Simulation summary

Crystal  Symmetry  Functional  Result
monoclinic BaNi2  P2_1/m  r2SCAN+rVV10  magnetic polarization J 0.16 T; electron spin polarisation at ε_F -16 %
rhombohedral Ce3Rb4S8U  R-3m  r2SCAN+rVV10  magnetic polarization J 0.15 T
Hf4MnCuP2  Pm  r2SCAN meta-GGA  magnetic polarization J 0.21 T; electron spin polarisation at ε_F 16 %
monoclinic Ca2MnO6Ru  P2_1/c  r2SCAN+U  magnetic polarization J 0.10 T; electron spin polarisation at ε_F 100 %
tetragonal Ga10MnY2  I4/mmm  r2SCAN meta-GGA  magnetic polarization J 0.12 T; electron spin polarisation at ε_F -39 %
Rb3Ce2BiTe6  C2/m  r2SCAN+rVV10  magnetic polarization J 0.049 T
CsTlNiBr6  P312  r2SCAN+U+rVV10  magnetic polarization J 0.071 T
tetragonal InSr5Zn2  I4/mcm  r2SCAN meta-GGA  magnetic polarization J 0.011 T; electron spin polarisation at ε_F 30 %
monoclinic CLa6Si2  P2_1/c  r2SCAN meta-GGA  magnetic polarization J 0.16 T; electron spin polarisation at ε_F 17 %
rhombohedral LaNa4Np3Se8  R-3m  r2SCAN+rVV10  magnetic polarization J 0.32 T
monoclinic Ce2I6Pu  C2/m  r2SCAN+rVV10  magnetic polarization J 0.32 T
Sc12Co6Ru  Im-3  r2SCAN meta-GGA  magnetic polarization J 0.040 T; electron spin polarisation at ε_F -28 %